Computed values

r²SCAN+rVV10 run on Sr2BiSe4 (Pbam) finished: Drude plasma energy ħΩ_p = 1.98 eV, r.m.s. Fermi speed = 2.68 ×10⁵ m/s, product of resistivity and mean free path = 41.2 ×10⁻¹⁶ Ω m², lowest Drude plasma frequency = 1.50 eV, largest principal plasma frequency = 2.49 eV, best-axis ρλ = 29.1 ×10⁻¹⁶ Ω m²
r2SCAN meta-GGA run on Pd4AuSn (C2/m) finished: Drude plasma energy ħΩ_p = 5.75 eV, r.m.s. Fermi speed = 7.00 ×10⁵ m/s, product of resistivity and mean free path = 10.8 ×10⁻¹⁶ Ω m², lowest Drude plasma frequency = 5.05 eV, largest principal plasma frequency = 6.08 eV, best-axis ρλ = 9.72 ×10⁻¹⁶ Ω m²
r2SCAN meta-GGA run on CoMn5S8 (F-43m) finished: Drude plasma energy ħΩ_p = 1.71 eV, r.m.s. Fermi speed = 2.23 ×10⁵ m/s, product of resistivity and mean free path = 42.4 ×10⁻¹⁶ Ω m², degree of transport spin polarisation = 100 %
r2SCAN meta-GGA run on La2Cu2Au (C2/m) finished: Drude plasma energy ħΩ_p = 3.13 eV, r.m.s. Fermi speed = 3.50 ×10⁵ m/s, product of resistivity and mean free path = 18.9 ×10⁻¹⁶ Ω m², lowest Drude plasma frequency = 2.64 eV, largest principal plasma frequency = 3.63 eV, best-axis ρλ = 14.5 ×10⁻¹⁶ Ω m²
r²SCAN+rVV10 run on RbMgSnTe3 (P21/m) finished: Drude plasma energy ħΩ_p = 1.88 eV, r.m.s. Fermi speed = 3.87 ×10⁵ m/s, product of resistivity and mean free path = 54.6 ×10⁻¹⁶ Ω m², lowest Drude plasma frequency = 0.41 eV, largest principal plasma frequency = 3.10 eV, best-axis ρλ = 20.0 ×10⁻¹⁶ Ω m²
r2SCAN meta-GGA run on Pt2PdIn (P4/mmm) finished: Drude plasma energy ħΩ_p = 4.83 eV, r.m.s. Fermi speed = 4.08 ×10⁵ m/s, product of resistivity and mean free path = 9.75 ×10⁻¹⁶ Ω m², lowest Drude plasma frequency = 4.49 eV, largest principal plasma frequency = 4.99 eV, best-axis ρλ = 9.39 ×10⁻¹⁶ Ω m²
r2SCAN meta-GGA run on Sr2Au4ZnGa3 (P-4m2) finished: Drude plasma energy ħΩ_p = 4.93 eV, r.m.s. Fermi speed = 6.57 ×10⁵ m/s, product of resistivity and mean free path = 14.1 ×10⁻¹⁶ Ω m², lowest Drude plasma frequency = 4.28 eV, largest principal plasma frequency = 5.23 eV, best-axis ρλ = 12.1 ×10⁻¹⁶ Ω m²
r²SCAN+rVV10 run on CsCl-type EuTe finished: Drude plasma energy ħΩ_p = 1.35 eV, r.m.s. Fermi speed = 3.29 ×10⁵ m/s, product of resistivity and mean free path = 96.1 ×10⁻¹⁶ Ω m², degree of transport spin polarisation = 100 %
r2SCAN meta-GGA run on VCo5Ga4 (P4/mmm) finished: Drude plasma energy ħΩ_p = 2.57 eV, r.m.s. Fermi speed = 2.48 ×10⁵ m/s, product of resistivity and mean free path = 21.1 ×10⁻¹⁶ Ω m², lowest Drude plasma frequency = 1.98 eV, largest principal plasma frequency = 2.82 eV, best-axis ρλ = 17.7 ×10⁻¹⁶ Ω m²
r2SCAN meta-GGA run on Mn4P3 (C2/m) finished: Drude plasma energy ħΩ_p = 2.13 eV, r.m.s. Fermi speed = 2.39 ×10⁵ m/s, product of resistivity and mean free path = 27.7 ×10⁻¹⁶ Ω m², lowest Drude plasma frequency = 1.67 eV, largest principal plasma frequency = 2.44 eV, best-axis ρλ = 21.6 ×10⁻¹⁶ Ω m²
r2SCAN meta-GGA run on Na4TlCe3S8 (R-3m) finished: Drude plasma energy ħΩ_p = 1.11 eV, r.m.s. Fermi speed = 0.91 ×10⁵ m/s, product of resistivity and mean free path = 73.1 ×10⁻¹⁶ Ω m², lowest Drude plasma frequency = 0.39 eV, largest principal plasma frequency = 1.33 eV, best-axis ρλ = 51.2 ×10⁻¹⁶ Ω m²
r2SCAN meta-GGA run on Ni3Pd2Se8 (C2/m) finished: Drude plasma energy ħΩ_p = 2.63 eV, r.m.s. Fermi speed = 3.32 ×10⁵ m/s, product of resistivity and mean free path = 25.9 ×10⁻¹⁶ Ω m², lowest Drude plasma frequency = 2.20 eV, largest principal plasma frequency = 3.00 eV, best-axis ρλ = 21.1 ×10⁻¹⁶ Ω m²
r2SCAN meta-GGA run on Zr8O3N2 (C2/m) finished: Drude plasma energy ħΩ_p = 1.76 eV, r.m.s. Fermi speed = 2.45 ×10⁵ m/s, product of resistivity and mean free path = 41.5 ×10⁻¹⁶ Ω m², lowest Drude plasma frequency = 1.51 eV, largest principal plasma frequency = 2.08 eV, best-axis ρλ = 32.0 ×10⁻¹⁶ Ω m²
r²SCAN+rVV10 run on BiGeTe3 (P21/m) finished: Drude plasma energy ħΩ_p = 2.74 eV, r.m.s. Fermi speed = 5.53 ×10⁵ m/s, product of resistivity and mean free path = 38.1 ×10⁻¹⁶ Ω m², lowest Drude plasma frequency = 1.22 eV, largest principal plasma frequency = 3.48 eV, best-axis ρλ = 23.3 ×10⁻¹⁶ Ω m²
r2SCAN meta-GGA run on Mg2Ni2Al3 (C2/m) finished: Drude plasma energy ħΩ_p = 5.12 eV, r.m.s. Fermi speed = 7.26 ×10⁵ m/s, product of resistivity and mean free path = 15.0 ×10⁻¹⁶ Ω m², lowest Drude plasma frequency = 3.68 eV, largest principal plasma frequency = 6.54 eV, best-axis ρλ = 9.91 ×10⁻¹⁶ Ω m²
r2SCAN meta-GGA run on Ca2Ni4PtAs3 (P-4m2) finished: Drude plasma energy ħΩ_p = 3.99 eV, r.m.s. Fermi speed = 3.77 ×10⁵ m/s, product of resistivity and mean free path = 12.0 ×10⁻¹⁶ Ω m², lowest Drude plasma frequency = 2.64 eV, largest principal plasma frequency = 4.52 eV, best-axis ρλ = 9.53 ×10⁻¹⁶ Ω m²
r2SCAN meta-GGA run on Ca2Ni3AgSb4 (P-4m2) finished: Drude plasma energy ħΩ_p = 3.81 eV, r.m.s. Fermi speed = 5.60 ×10⁵ m/s, product of resistivity and mean free path = 19.9 ×10⁻¹⁶ Ω m², lowest Drude plasma frequency = 3.19 eV, largest principal plasma frequency = 4.09 eV, best-axis ρλ = 17.1 ×10⁻¹⁶ Ω m²
r2SCAN meta-GGA run on Sc5Zn4Ga (P4/mmm) finished: Drude plasma energy ħΩ_p = 3.69 eV, r.m.s. Fermi speed = 3.77 ×10⁵ m/s, product of resistivity and mean free path = 15.1 ×10⁻¹⁶ Ω m², lowest Drude plasma frequency = 3.31 eV, largest principal plasma frequency = 3.87 eV, best-axis ρλ = 13.4 ×10⁻¹⁶ Ω m²
r2SCAN meta-GGA run on Tb3Ru2Ge3 (Cmcm) finished: Drude plasma energy ħΩ_p = 2.14 eV, r.m.s. Fermi speed = 2.91 ×10⁵ m/s, product of resistivity and mean free path = 33.6 ×10⁻¹⁶ Ω m², lowest Drude plasma frequency = 1.74 eV, largest principal plasma frequency = 2.69 eV, best-axis ρλ = 22.9 ×10⁻¹⁶ Ω m²
r2SCAN meta-GGA run on Ba2PdAu2 (C2/m) finished: Drude plasma energy ħΩ_p = 2.85 eV, r.m.s. Fermi speed = 4.44 ×10⁵ m/s, product of resistivity and mean free path = 29.3 ×10⁻¹⁶ Ω m², lowest Drude plasma frequency = 2.38 eV, largest principal plasma frequency = 3.51 eV, best-axis ρλ = 19.9 ×10⁻¹⁶ Ω m²
r2SCAN meta-GGA run on SrMgAg4 (F-43m) finished: Drude plasma energy ħΩ_p = 5.20 eV, r.m.s. Fermi speed = 6.26 ×10⁵ m/s, product of resistivity and mean free path = 13.0 ×10⁻¹⁶ Ω m²
r2SCAN meta-GGA run on Mg2Pd2In (R-3m) finished: Drude plasma energy ħΩ_p = 6.85 eV, r.m.s. Fermi speed = 9.65 ×10⁵ m/s, product of resistivity and mean free path = 10.5 ×10⁻¹⁶ Ω m², lowest Drude plasma frequency = 5.39 eV, largest principal plasma frequency = 7.47 eV, best-axis ρλ = 9.20 ×10⁻¹⁶ Ω m²
r2SCAN meta-GGA run on Y3Pd2Si3 (Cmcm) finished: Drude plasma energy ħΩ_p = 2.58 eV, r.m.s. Fermi speed = 4.04 ×10⁵ m/s, product of resistivity and mean free path = 32.6 ×10⁻¹⁶ Ω m², lowest Drude plasma frequency = 1.57 eV, largest principal plasma frequency = 3.04 eV, best-axis ρλ = 25.1 ×10⁻¹⁶ Ω m²
r2SCAN meta-GGA run on CoRh3Ga2 (P4/mmm) finished: Drude plasma energy ħΩ_p = 4.41 eV, r.m.s. Fermi speed = 4.35 ×10⁵ m/s, lowest Drude plasma frequency = 3.91 eV, largest principal plasma frequency = 4.64 eV